β-Ga1.75Al0.25O3/β-In0.25Al0.75GaO3 interface, coherently strained to (010)-oriented β-Ga1.75Al0.25O3 by a dielectric-dependent hybrid+SOC (remark: this method failed a lab check: barrier for holes) -> VBO (β-Ga1.75Al0.25O3 relative to β-In0.25Al0.75GaO3) 0.024 eV
Ca2CuRh3 (R-3m) by AM05 -> computed bandgap energy 0.0 eV
MnRhAl2 (P4/mmm) by r²SCAN -> ρλ product along the least favorable axis 16.7 ×10⁻¹⁶ Ω m², current spin polarization 32 %
InGa2Te3 (C2/m), In vacancy, in the growth that favours it most by r²SCAN+rVV10 with HSE06 band edges (remark: further charges may be stable) -> charge-state +1 formation energy (EF at the VB maximum) 1.79 eV, charge-state 0 formation energy (EF at the VB maximum) 1.77 eV, charge-state -1 formation energy (EF at the VB maximum) 1.85 eV, charge-state -2 formation energy (EF at the VB maximum) 3.27 eV, charge-state -3 formation energy (EF at the VB maximum) 4.64 eV
Lu2Zr2O7 (C2/m) by r²SCAN -> electron DOS effective mass 0.51 m_0, Nc at 300 K 9e+18 cm^-3, CB1–CB2 separation 0.61 eV, effective mass (holes) 3.1 m_0, hole density-of-states effective mass 3.4 m_0, effective density of states in the valence band at 300 K 1.6e+20 cm^-3
Ca2Pt2Cd (Immm) by r²SCAN -> mean net atomic charge of Ca from Bader analysis 1.39 e, mean net atomic charge of Pt from Bader analysis -1.38 e, mean net atomic charge of Cd from Bader analysis -0.01 e
C6H8Cl2O4Pb2 (P21/c) by r²SCAN+rVV10 -> hole effective mass mh* at 2° from [001] 0.68 m_0, mh* (∥ b) 4.0 m_0, effective hole mass along a direction tilted 2° from the normal to the b–c plane 9.6 m_0
calcium metagermanate perovskite (Pnma), biaxially strained by -1.5% in the (100) plane by r²SCAN -> static dielectric constant κ 16 [experimental value: CaGeO3 (perovskite, Pnma): static permittivity 25 (approximate, decompressed high-pressure phase, infrared reflectivity)]
Ta4Nb3Rh (P4/mmm) by r²SCAN -> mean atomic volume 17 Å³/atom
Be4SeS3 (P-43m), P on S's site by the study of a defect in HSE06 (with r²SCAN+rVV10's lattice and size correction) -> depth of the defect donor level from the conduction band edge (HSE06 hybrid functional) 3.35 eV, HSE06 defect acceptor level above the VBM 1.21 eV, min(ET − EV, EC − ET) for the deepest defect level in HSE06 1.21 eV
Ca2Mg3Ag9 (C222) by r²SCAN -> K0 67 GPa
RuAgF6 (P-31c), under 5 GPa pressure by B1WC -> largest local magnetic moment (spin contribution) 2.136 Bohr magnetons